Computed values

Calculations on In0.0625Al0.9375As0.0625P0.9375/Al0.6875Ga0.3125As0.375P0.625 on GaP(001) with HSE06 with spin–orbit coupling yield a conduction band offset ΔE<sub>c</sub> (positive if lower in In<sub>0.0625</sub>Al<sub>0.9375</sub>As<sub>0.0625</sub>P<sub>0.9375</sub>) of 0.182 eV, a valence band offset ΔE<sub>v</sub> (positive if lower in Al<sub>0.6875</sub>Ga<sub>0.3125</sub>As<sub>0.375</sub>P<sub>0.625</sub>) of -0.388 eV, a theoretical E<sub>g</sub>(In<sub>0.0625</sub>Al<sub>0.9375</sub>As<sub>0.0625</sub>P<sub>0.9375</sub>) of 2.100 eV and a theoretical E<sub>g</sub>(Al<sub>0.6875</sub>Ga<sub>0.3125</sub>As<sub>0.375</sub>P<sub>0.625</sub>) of 1.894 eV.
Calculations on the junction between Zn<sub>0.25</sub>Cd<sub>0.3125</sub>Mg<sub>0.4375</sub>S and ZnSSe (Se content 37.5%), coherently strained to (001)-oriented GaAs with HSE06 with spin–orbit coupling yield a conduction band offset ΔE<sub>c</sub> (positive if lower in Zn<sub>0.25</sub>Cd<sub>0.3125</sub>Mg<sub>0.4375</sub>S) of 0.167 eV, a valence band offset ΔE<sub>v</sub> (positive if lower in ZnS<sub>0.625</sub>Se<sub>0.375</sub>) of -0.784 eV, a theoretical E<sub>g</sub>(Zn<sub>0.25</sub>Cd<sub>0.3125</sub>Mg<sub>0.4375</sub>S) of 3.261 eV and a theoretical E<sub>g</sub>(ZnS<sub>0.625</sub>Se<sub>0.375</sub>) of 2.644 eV.
With HSE06 with spin–orbit coupling, we obtain for the junction between In<sub>0.5625</sub>Al<sub>0.4375</sub>As<sub>0.75</sub>Sb<sub>0.25</sub> and InAlAs (In content 87.5%), coherently strained to (001)-oriented InP a conduction band offset ΔE<sub>c</sub> (positive if lower in In<sub>0.5625</sub>Al<sub>0.4375</sub>As<sub>0.75</sub>Sb<sub>0.25</sub>) of -0.483 eV, a valence band offset ΔE<sub>v</sub> (positive if lower in In<sub>0.875</sub>Al<sub>0.125</sub>As) of 0.0968 eV, a theoretical E<sub>g</sub>(In<sub>0.5625</sub>Al<sub>0.4375</sub>As<sub>0.75</sub>Sb<sub>0.25</sub>) of 0.986 eV and a theoretical E<sub>g</sub>(In<sub>0.875</sub>Al<sub>0.125</sub>As) of 0.600 eV.
With HSE06 with spin–orbit coupling, we obtain for the junction between AlGaAs (Al content 87.5%) and AlAsP (P content 68.75%), coherently strained to (001)-oriented GaAs a conduction band offset ΔE<sub>c</sub> (positive if lower in Al<sub>0.875</sub>Ga<sub>0.125</sub>As) of -0.380 eV, a valence band offset ΔE<sub>v</sub> (positive if lower in AlAs<sub>0.3125</sub>P<sub>0.6875</sub>) of 0.296 eV, a theoretical E<sub>g</sub>(Al<sub>0.875</sub>Ga<sub>0.125</sub>As) of 1.965 eV and a theoretical E<sub>g</sub>(AlAs<sub>0.3125</sub>P<sub>0.6875</sub>) of 1.880 eV.
With HSE06 with spin–orbit coupling, we obtain for the junction between InGaAs (In content 75%) and AlAsSb (Sb content 37.5%), coherently strained to (001)-oriented AlAs<sub>0.25</sub>Sb<sub>0.75</sub> a conduction band offset ΔE<sub>c</sub> (positive if lower in In<sub>0.75</sub>Ga<sub>0.25</sub>As) of 0.972 eV, a valence band offset ΔE<sub>v</sub> (positive if lower in AlAs<sub>0.625</sub>Sb<sub>0.375</sub>) of 0.0359 eV, a theoretical E<sub>g</sub>(In<sub>0.75</sub>Ga<sub>0.25</sub>As) of 0.319 eV and a theoretical E<sub>g</sub>(AlAs<sub>0.625</sub>Sb<sub>0.375</sub>) of 1.33 eV.
Calculations on the junction between AlAsP (P content 43.75%) and In<sub>0.0625</sub>Al<sub>0.5625</sub>Ga<sub>0.375</sub>As<sub>0.75</sub>P<sub>0.25</sub>, coherently strained to (001)-oriented GaP<sub>0.9375</sub>Sb<sub>0.0625</sub> with HSE06 with spin–orbit coupling yield a conduction band offset ΔE<sub>c</sub> (positive if lower in AlAs<sub>0.5625</sub>P<sub>0.4375</sub>) of 0.253 eV, a valence band offset ΔE<sub>v</sub> (positive if lower in In<sub>0.0625</sub>Al<sub>0.5625</sub>Ga<sub>0.375</sub>As<sub>0.75</sub>P<sub>0.25</sub>) of -0.412 eV, a theoretical E<sub>g</sub>(AlAs<sub>0.5625</sub>P<sub>0.4375</sub>) of 1.877 eV and a theoretical E<sub>g</sub>(In<sub>0.0625</sub>Al<sub>0.5625</sub>Ga<sub>0.375</sub>As<sub>0.75</sub>P<sub>0.25</sub>) of 1.717 eV.
With HSE06 with spin–orbit coupling, we obtain for the junction between InAsP (P content 93.75%) and In<sub>0.625</sub>Ga<sub>0.375</sub>As<sub>0.875</sub>P<sub>0.125</sub>, coherently strained to (001)-oriented InP a conduction band offset ΔE<sub>c</sub> (positive if lower in InAs<sub>0.0625</sub>P<sub>0.9375</sub>) of -0.291 eV, a valence band offset ΔE<sub>v</sub> (positive if lower in In<sub>0.625</sub>Ga<sub>0.375</sub>As<sub>0.875</sub>P<sub>0.125</sub>) of -0.359 eV, a theoretical E<sub>g</sub>(InAs<sub>0.0625</sub>P<sub>0.9375</sub>) of 1.31 eV and a theoretical E<sub>g</sub>(In<sub>0.625</sub>Ga<sub>0.375</sub>As<sub>0.875</sub>P<sub>0.125</sub>) of 0.659 eV.
Calculations on the junction between SiSn (Sn content 12.5%) and Si, coherently strained to (001)-oriented Si<sub>0.75</sub>Ge<sub>0.25</sub> with HSE06 with spin–orbit coupling yield a conduction band offset ΔE<sub>c</sub> (positive if lower in Si<sub>0.875</sub>Sn<sub>0.125</sub>) of -0.124 eV, a valence band offset ΔE<sub>v</sub> (positive if lower in Si) of 0.365 eV, a theoretical E<sub>g</sub>(Si<sub>0.875</sub>Sn<sub>0.125</sub>) of 0.721 eV and a theoretical E<sub>g</sub>(Si) of 0.961 eV.
With HSE06 with spin–orbit coupling, we obtain for the junction between HgCdS (Hg content 12.5%) and HgCdS (Hg content 56.25%), coherently strained to (001)-oriented InP a conduction band offset ΔE<sub>c</sub> (positive if lower in Hg<sub>0.125</sub>Cd<sub>0.875</sub>S) of -0.491 eV, a valence band offset ΔE<sub>v</sub> (positive if lower in Hg<sub>0.5625</sub>Cd<sub>0.4375</sub>S) of -0.300 eV, a theoretical E<sub>g</sub>(Hg<sub>0.125</sub>Cd<sub>0.875</sub>S) of 1.835 eV and a theoretical E<sub>g</sub>(Hg<sub>0.5625</sub>Cd<sub>0.4375</sub>S) of 1.044 eV.
With HSE06 with spin–orbit coupling, we obtain for the junction between GaAsP (P content 87.5%) and GaP, coherently strained to (110)-oriented GaP a conduction band offset ΔE<sub>c</sub> (positive if lower in GaAs<sub>0.125</sub>P<sub>0.875</sub>) of 0.013 eV, a valence band offset ΔE<sub>v</sub> (positive if lower in GaP) of 0.119 eV, a theoretical E<sub>g</sub>(GaAs<sub>0.125</sub>P<sub>0.875</sub>) of 2.086 eV and a theoretical E<sub>g</sub>(GaP) of 2.218 eV.
Calculations on the junction between AlGaAs (Al content 75%) and InGaP (In content 56.25%), coherently strained to (110)-oriented GaAs with HSE06 with spin–orbit coupling yield a conduction band offset ΔE<sub>c</sub> (positive if lower in Al<sub>0.75</sub>Ga<sub>0.25</sub>As) of -0.126 eV, a valence band offset ΔE<sub>v</sub> (positive if lower in In<sub>0.5625</sub>Ga<sub>0.4375</sub>P) of 0.022 eV, a theoretical E<sub>g</sub>(Al<sub>0.75</sub>Ga<sub>0.25</sub>As) of 1.954 eV and a theoretical E<sub>g</sub>(In<sub>0.5625</sub>Ga<sub>0.4375</sub>P) of 1.851 eV.
Calculations on the junction between InGaAs (In content 93.75%) and InAlAs (In content 50%), coherently strained to (001)-oriented AlAs<sub>0.375</sub>Sb<sub>0.625</sub> with HSE06 with spin–orbit coupling yield a conduction band offset ΔE<sub>c</sub> (positive if lower in In<sub>0.9375</sub>Ga<sub>0.0625</sub>As) of 0.658 eV, a valence band offset ΔE<sub>v</sub> (positive if lower in In<sub>0.5</sub>Al<sub>0.5</sub>As) of 0.265 eV, a theoretical E<sub>g</sub>(In<sub>0.9375</sub>Ga<sub>0.0625</sub>As) of 0.334 eV and a theoretical E<sub>g</sub>(In<sub>0.5</sub>Al<sub>0.5</sub>As) of 1.26 eV.